Ca2NiO6Ti [C2/m]; r²SCAN; net moment: 0.00 μB/formula unit